Calculations on C₆H₈Cl₂N₂O₂Zn (Pc) with r²SCAN+rVV10 yield a dE_g/dP of -25.4 meV/GPa, a theoretical band gap volume deformation potential of 0.40 eV, a theoretical a_V (lowest direct gap) of 0.46 eV and an inverse volume compressibility of 15.8 GPa.
With r²SCAN+rVV10, we obtain for C₂₀H₃₄N₆NiO₄ (P1̄) an elastic modulus c11 of 17.9 GPa, an elastic modulus c12 of 8.9 GPa, an elastic modulus c13 of 17.2 GPa, an elastic modulus c22 of 25.2 GPa, an elastic modulus c23 of 10.1 GPa and an elastic modulus c33 of 50.6 GPa.
With AMSET without the carriers' screening of phonons (r²SCAN's bands fitted to HSE06's, with spin-orbit coupling), we obtain for PtS2 (P-3m1) (temperature: 600, bands: hse06, carriers: holes, doping: 19) a polar optical phonon (POP) fraction of intrinsic hole scattering at 600 K of 49 %, an intrinsic hole–polar-phonon scattering rate at 600 K of 13.5 per ps and a Seebeck coefficient calculated with AMSET at 600 K and a hole concentration of 10¹⁹ cm⁻³ of 324 uV/K.
Calculations on the (101) face of La₃Si₂O (C2/c) with r²SCAN yield an E_vac − E_F of 2.95 eV.
With r²SCAN, we obtain for beryllium diffusing interstitially in zircon-type HfSiO₄ (I4₁/amd) (q=+2) a migration energy along [0 0 1] of 0.36 eV and an upper bound on the 3D migration barrier of 2.84 eV.
Calculations on S vacancy in Ag2ZnSiS4 (Pmn21) (site 2a at 0 0.39 0.85) with r²SCAN with HSE06 band edges yield a ZPL (h⁺ capture at q = -1) of 2.14 eV, a reorganisation energy λ for hole capture by a centre of charge -1 of 0.62 eV, a mean phonon energy E_ph for capture of a hole by the -1 charge state of 19 meV, a classical barrier height E_b for nonradiative h⁺ capture at q = -1 of 0.93 eV, a vertical emission energy for radiative hole capture by the -1 state of 1.52 eV and an emission FWHM at 300 K for hole capture in charge state -1 of 0.43 eV.
With r²SCAN, we obtain for Ba3Au2 (P-3m1) a N(E_F) including spin-orbit coupling of 0.66 per eV per atom.
With r²SCAN with HSE06 band edges, we obtain for a Va(Al) center in Ga₂AlN₃ (Imm2) a 0–0 transition energy for electron capture starting from charge state 0 of 1.92 eV, a relaxation energy E_rel (electron capture, initial charge 0) of 0.39 eV, a mean phonon energy ħω for electron capture at q = 0 of 54 meV, a Huang–Rhys factor S (lower bound, electron capture, q = 0) of 7.3, a configuration-coordinate crossing-point barrier for electron capture by the 0 charge state of 1.47 eV and a PL peak position for radiative electron capture by the 0 charge state of 1.52 eV.
Calculations on Sr₃Mg₄In₂ (C2/m) with r²SCAN yield a mass density of 3.47 g cm⁻³.
With r²SCAN with HSE06 band edges, we obtain for V₃Pt on top of AlGaAs₂(110) (remark: this method failed its lab check) an n-type SBH of 0.75 eV and a p-type SBH of 0.99 eV.
Calculations on Ca₃SiO (Imma) with HSE06 with spin–orbit coupling yield an undoped thermopower at 300 K with ∇T along a of -150 uV/K, an undoped thermopower at 600 K with ∇T along a of -2 uV/K, an undoped thermopower at 900 K with ∇T along a of 31 uV/K, an intrinsic Seebeck coefficient along the b axis at 300 K of 83 uV/K, an intrinsic Seebeck coefficient along the b axis at 600 K of 93 uV/K and an intrinsic Seebeck coefficient along the b axis at 900 K of 87 uV/K.
With HSE, we obtain for VGaF₆ (R3̄) (+1.5% biaxial strain parallel to (0001)) a V/N of 13.1 Å³ per atom.
Calculations on H (Pa3̄) with r²SCAN+D3(BJ) (remark: doubtful: two programs disagree under rVV10) yield a lowest q = 0 optical phonon frequency ν_opt (minus sign if imaginary) of 44.70 1/cm.
Calculations on PHF₄ (P2₁/c) with r²SCAN+rVV10 yield an energy above the ground-state hull of 24 meV/atom, a cohesive energy (E_coh) of 3.85 eV/atom and a mass density of 2.54 g cm⁻³.
With r²SCAN, we obtain for Ta5RhIr4 (P4/mmm) a small-sphere absorption in water over the 400–700 nm range of 8.8 μm²/μm³ and a small-sphere absorption in water over the 700–1350 nm range of 8.2 μm²/μm³.
With r²SCAN+U+rVV10, we obtain for PbMnO₃ (P2/c) a volume magnetization μ_0M of 0.49 T and a Fermi-level spin polarization of 75 %.
With RPA@r²SCAN, we obtain for PtAgF6 (R-3) (started as R-3) a formation enthalpy of -1.20 eV/atom.
With r²SCAN, we obtain for the amorphous SiO₂/Hf₃Mo interface (remark: a learned potential made the glass) an effective work function of the metal on the dielectric of 3.61 eV, a work function of the separated electrode of 3.40 eV and a work of separation with slabs frozen at the interface geometry of 3.29 J m⁻².
Calculations on Zr₂NbZn₆ (P6/mmm) with r²SCAN yield an unscreened Drude plasma frequency ħω_p of 3.44 eV, a smallest eigenvalue of the unscreened plasma frequency tensor of 2.90 eV, a lowest volume plasmon energy E_p of 15.77 eV, a fraction of incident sunlight absorbed by an opaque specimen of 47 %, a luminous transmittance of a 10 nm thick film of 26 % and a spectral extent of optical hyperbolicity of 0.00 eV.
With MACE-MPA-0 (machine-learned potential), we obtain for TiGeSe₄O₁₂ (P1̄) a V/N of 15.6 Å³ per atom.
Calculations on PbCe₄S₈ (C2/m) with r²SCAN+rVV10 yield a N(E_F) including spin-orbit coupling of 1.58 per eV per atom.
Calculations on BaCaBiF (P4/nmm) with r²SCAN yield an average electron effective mass of 0.70 m₀.
Calculations on LaZn₂Ga₂ (I4/mmm) with r²SCAN yield a DOS at E_F of 0.27 per eV per atom.
With r²SCAN, we obtain for AgZnF₆ (R3̄) a vibrational contribution to the free energy at 50 K of 48 meV/atom, a vibrational contribution to the free energy at 100 K of 45 meV/atom, a vibrational contribution to the free energy at 200 K of 32 meV/atom, a vibrational contribution to the free energy at 298 K of 10 meV/atom, a vibrational contribution to the free energy at 600 K of -99 meV/atom and a vibrational contribution to the free energy at 1000 K of -300 meV/atom.